Ag3NiB2O6 in P21/c
functional: PBE+U
unit-cell volume (Z = 2): 286.6 Å³

hcp wolfram
functional: PET-OMat-S (machine-learned potential)
unit cell volume: 33.14 Å³
number of atoms in the cell: 2

BeHg2PbS4 in P-42m
functional: r²SCAN
unit cell volume (8 atoms): 195.0 Å³
volume per atom: 24.38 Å³

nevskite (bismuth monoselenide)
functional: rev-vdW-DF2
volume of the conventional unit cell: 360.5 Å³
number of formula units Z: 6

SrMgZnSi2 in P4/nmm, no. 129
functional: r²SCAN
conventional cell volume (Z = 2): 207.0 Å³

YNi4InAl2 in C2/m
functional: r²SCAN
unit cell volume (16 atoms): 249.4 Å³

AgGaP2Se6 in P-31c
functional: CHGNet 0.3.0+D3(BJ) (machine-learned potential)
unit cell volume (20 atoms): 434.3 Å³

Fe5Rh2Pd3 in P4/mmm, no. 123
functional: PET-OMat-S (machine-learned potential)
volume of the unit cell (Z = 1): 135.8 Å³
volume per atom: 13.58 Å³

K2CaBeF6 in Fm-3m
functional: r2SCAN0
unit cell volume: 505.6 Å³
number of atoms in the cell: 40
volume per atom: 12.64 Å³

AuAlAsCl in R3m
functional: PBE
unit cell volume (hexagonal axes): 311.2 Å³
number of formula units Z: 3
volume per atom: 25.93 Å³

Ti2NbTe6 in C2/m, no. 12
functional: rVV10
unit cell volume (Z = 2): 516.0 Å³

Cu2O in R-3m
functional: PBEsol
volume of the conventional unit cell (hexagonal axes, 18 atoms): 363.8 Å³